Calculated properties

Formula  Space group  Case  Theory  Remark  Result
LaO(NO3)  Pcca  holes  r²SCAN + spin-orbit coupling  -  peak thermoelectric power factor per relaxation time at 300 K 9.1 ×10¹⁰ W/(m K² s); peak thermoelectric power factor per relaxation time at 600 K 15 ×10¹⁰ W/(m K² s); peak thermoelectric power factor per relaxation time at 900 K 17 ×10¹⁰ W/(m K² s)
AgScS2  P-3m1  -  DFT (r2SCAN)  -  energy separation between the two highest valence bands 0.00 eV
Si$_{2}$CGe  Pmc2$_{1}$  neutral Ge antisite on the Si site (site 3 of 4), 32-atom cell, from the pure elements  DFT (r2SCAN)  -  formation energy 0.42 eV
BiMn$_{2}$I$_{8}$  C2/m  -  r²SCAN+U+rVV10  -  magnetic moment 0.00 μ_B/atom
BaSr3Mg2Sb4  Cm  -  DFT-PBEsol  without LO-TO splitting  maximum zone-center phonon frequency (no LO-TO splitting) 250 cm⁻¹
Ba$_{6}$PdAg  R-3  -  DFT (r2SCAN)  -  shortest Ba–Pd bond length 3.18 Å; shortest Ba–Ag bond length 3.37 Å
MgAg$_{6}$Zn$_{5}$  Immm  -  DFT (r2SCAN)  -  maximum ρλ over the transport axes 10.6 ×10⁻¹⁶ Ω m²
BaCo(SeO4)2  R-3  -  r²SCAN+U  -  electron DOS mass m$_{de}$ 0.36 m0; electron effective density of states (Nc) at 300 K 5.4e+18 per cm³; energy separation to the next conduction band of the same spin 0.50 eV; energy separation to the opposite-spin conduction band minimum 0.06 eV; m$_{h}$ 5.9 m0; DOS effective mass m*$_{DOS}$ (holes) 9.6 m0
ZrGeTe$_{4}$  Cmc2$_{1}$  -  r²SCAN+rVV10  -  B/G 1.42; speed of longitudinal sound waves 2.97 km/s; speed of sound (transverse waves) 1.79 km/s; average acoustic velocity 1.98 km/s; T$_{D}$ 190 K; minimum lattice thermal conductivity κ$_{min}$ 0.38 W/(m·K)
Y2CoGa  Amm2  -  DFT (r2SCAN)  -  Co magnetic moment 1.56 μ_B
TlAl$_{3}$P$_{4}$  P3m1  -  PET-OMat-S (machine-learned potential)  -  G$_{Hill}$ 39.62 GPa; modulus of elasticity (Hill average) 100.5 GPa; elastic tensor component C$_{11}$ 127.2 GPa; elastic tensor component C$_{12}$ 50.67 GPa; elastic tensor component C$_{13}$ 36.93 GPa; elastic tensor component C$_{33}$ 148.5 GPa
KAg23Ni7InF48  P1  -  r²SCAN+U  -  atomic volume 13.6 Å³/atom